Compound & Space group & Method & States at the Fermi level [per eV per atom] \\
\hline
orthorhombic intermetallic ScTi3Ru4 & Pmmm & DFT (r2SCAN) & 0.26 \\
monoclinic Sc6AsS5 & C2/m & DFT (r2SCAN) & 0.50 \\
orthorhombic intermetallic MgCoNi & Amm2 & DFT (r2SCAN) & 0.62 \\
cubic intermetallic Sc6Ru7Ga16 & Fm-3m & DFT (r2SCAN) & 0.47 \\
tetragonal intermetallic Co4In & I4/m & DFT (r2SCAN) & 0.71 \\
tetragonal intermetallic RhPt5Zn4 & P4/mmm & DFT (r2SCAN) & 0.36 \\
tetragonal Sn4SbAs5 & I4/mmm & DFT (r2SCAN) & 0.35 \\
FeCoGe4 & I4/mcm & DFT (r2SCAN) & 0.37 \\
hexagonal hafnium cobalt gallium germanide Hf3CoGa3Ge2 & P-62m & DFT (r2SCAN) & 0.39 \\
monoclinic intermetallic Mg4Ag2In5 & P2/m & DFT (r2SCAN) & 0.31 \\
Mn3GeC & Cmcm & DFT (r2SCAN) & 0.37 \\
monoclinic rhodium iridium antimonide RhIrSb6 & C2/m & r2SCAN+rVV10 & 0.001 \\
monoclinic Y2W2Si2C & C2/m & DFT (r2SCAN) & 0.25 \\
monoclinic sodium cobalt vanadium selenide NaCoVSe3 & P2_1/m & DFT (r2SCAN) & 0.27 \\
tetragonal intermetallic ScRu2Ga & P4/mmm & DFT (r2SCAN) & 0.78 \\
Ho6Zn23 & Fm-3m & DFT (r2SCAN) & 0.30 \\
LaPtGe & P-6m2 & DFT (r2SCAN) & 0.74 \\
orthorhombic intermetallic LaYPd3 & Cmcm & DFT (r2SCAN) & 0.56 \\
monoclinic AuSnGeTe3 & P2_1/m & r2SCAN+rVV10 & 0.34 \\
tetragonal intermetallic Th8In & I4/mmm & DFT (r2SCAN) & 1.33 \\
YAgIn3 & I4mm & DFT (r2SCAN) & 0.20 \\
tetragonal intermetallic TaNb2In & P4/mmm & DFT (r2SCAN) & 0.51 \\
monoclinic zirconium molybdenum zinc carbide Zr2Mo4Zn3C3 & C2/c & DFT (r2SCAN) & 0.47 \\
tetragonal lanthanum cobalt ruthenium silicide LaCoRuSi2 & I-4m2 & DFT (r2SCAN) & 0.56 \\